GGA-PBEsol gives WMoRhPt (Pmmm) a lowest optical phonon at the zone centre (negative if imaginary) of 111.9 cm⁻¹, an electron-phonon coupling constant λ of 0.502 and an electrons' mean free path at 300 K of 7.325 nm.
GGA-PBEsol predicts that layered LiMoO2 (R-3m) (under 2 GPa) has a lowest optical phonon at the zone centre (negative if imaginary) of 272.9 cm⁻¹.
GGA-PBEsol predicts that MoSbAs (Cmc21) has a lowest optical phonon at the zone centre (negative if imaginary) of 107.4 cm⁻¹.
HSE06+D3 gives selenium(IV) oxide (Pmc21) (+1% axial strain in the [010] direction) a lowest optical phonon at the zone centre (negative if imaginary) of 34.51 cm⁻¹.
r2SCAN meta-GGA predicts that Ga2AlInP4 (Amm2) has a lowest optical phonon at the zone centre (negative if imaginary) of 67.59 cm⁻¹.
r²SCAN+rVV10 gives Cd2MnI5Cl (Cm) (+3% uniaxial strain along [100], other dimensions held) a lowest optical phonon at the zone centre (negative if imaginary) of 37.50 cm⁻¹.
GGA-PBEsol predicts that BaZn2AlSn (I4mm) has a lowest optical phonon at the zone centre (negative if imaginary) of 41.57 cm⁻¹, a resistivity from phonons at 300 K (in the basal plane) of 23.92 μΩ cm, a resistivity from phonons at 300 K (along c) of 28.03 μΩ cm, an electron-phonon coupling constant λ of 0.469 and an electrons' mean free path at 300 K of 7.737 nm.
CHGNet 0.3.0 (machine-learned potential) predicts that ordered Cd0.25Zn0.75Se (P-4m2) (under biaxial strain of +1.5% in the (110) plane) has a lowest optical phonon at the zone centre (negative if imaginary) of 20.48 cm⁻¹.
PET-MAD-S 1.6 (machine-learned potential) gives palladium diarsenide (Pnnm) a lowest optical phonon at the zone centre (negative if imaginary) of 101.3 cm⁻¹.
GGA-PBEsol gives HfSi3O8 (C2/m) a lowest optical phonon at the zone centre (negative if imaginary) of -32.24 cm⁻¹.
HSE06 hybrid DFT gives phi-AgIn2 (under biaxial strain of -4.5% in the (110) plane) a lowest optical phonon at the zone centre (negative if imaginary) of 44.19 cm⁻¹.
PET-OMat-S (machine-learned potential) predicts that Pd2Li13 (P-1) has a lowest optical phonon at the zone centre (negative if imaginary) of 51.11 cm⁻¹.